{"compound": "BaGeAs₂O₈", "space_group": "C2/m", "system": "-1% biaxial strain in the (001) plane", "method": "DFT-r2SCAN", "minimum optical phonon frequency ω_min at the Γ point (imaginary modes negative) [cm⁻¹]": 70.50, "mean high-frequency relative permittivity": 3.121, "mean long-wavelength refractive index": 1.767}
{"compound": "BaIrRhB₂", "space_group": "I4̄m2", "system": "(100) face, 5.8 Å film", "method": "r2SCAN+SOC", "surface energy γ [J m⁻²]": 1.6}
{"compound": "MgZnO₂", "space_group": "R3̄m", "system": "substitutional lithium on the zinc site, in the growth that favours it most", "method": "r2SCAN with HSE06 band edges", "remark": "further charges may be stable", "charge-state +1 formation energy (EF at the VB maximum) [eV]": 1.74, "charge-state 0 formation energy (EF at the VB maximum) [eV]": 0.98, "charge-state -1 formation energy (EF at the VB maximum) [eV]": 1.76}
{"compound": "stranskiite (CuZn₂(AsO₄)₂)", "method": "DFT-r2SCAN", "elastic stiffness C24 [GPa]": 4.0, "elastic stiffness C25 [GPa]": 12.9, "elastic stiffness C26 [GPa]": -13.7, "elastic stiffness C34 [GPa]": 7.2, "elastic stiffness C35 [GPa]": 15.7, "elastic stiffness C36 [GPa]": -10.9}